First-principles data

With r2SCAN, we obtain for MnNiAl2 in P4/mmm, No. 123 a reflectance at a wavelength of 450 nm of 46 %, a reflectance at a wavelength of 550 nm of 43 %, a reflectance at a wavelength of 633 nm of 47 % and a reflectance at a wavelength of 650 nm of 50 %.

Calculations on TiPt2Al2 in Pmmn, No. 59 with r2SCAN yield a reflectance at a wavelength of 450 nm of 45 %, a reflectance at a wavelength of 550 nm of 51 %, a reflectance at a wavelength of 633 nm of 50 % and a reflectance at a wavelength of 650 nm of 51 %.

Calculations on Zr5Sn in Cmmm, No. 65 with r2SCAN yield a reflectance at a wavelength of 450 nm of 56 %, a reflectance at a wavelength of 550 nm of 53 %, a reflectance at a wavelength of 633 nm of 51 % and a reflectance at a wavelength of 650 nm of 53 %.

With r2SCAN, we obtain for VMnSb in F-43m a reflectance at a wavelength of 450 nm of 44 %, a reflectance at a wavelength of 550 nm of 38 %, a reflectance at a wavelength of 633 nm of 43 % and a reflectance at a wavelength of 650 nm of 44 %.

Calculations on Mg2Au4Sn in C2/m with r2SCAN yield a reflectance at a wavelength of 450 nm of 77 %, a reflectance at a wavelength of 550 nm of 78 %, a reflectance at a wavelength of 633 nm of 78 % and a reflectance at a wavelength of 650 nm of 78 %.

Calculations on SrNiAs in P63/mmc with r2SCAN yield a reflectance at a wavelength of 450 nm of 26 %, a reflectance at a wavelength of 550 nm of 45 %, a reflectance at a wavelength of 633 nm of 43 % and a reflectance at a wavelength of 650 nm of 45 %.

With r2SCAN, we obtain for Sc2MgRh4Ga in P4/mmm a reflectance at a wavelength of 450 nm of 42 %, a reflectance at a wavelength of 550 nm of 45 %, a reflectance at a wavelength of 633 nm of 60 % and a reflectance at a wavelength of 650 nm of 61 %.

Calculations on BaCaAg2In2 in P-3m1, No. 164 with r2SCAN yield a reflectance at a wavelength of 450 nm of 51 %, a reflectance at a wavelength of 550 nm of 63 %, a reflectance at a wavelength of 633 nm of 59 % and a reflectance at a wavelength of 650 nm of 59 %.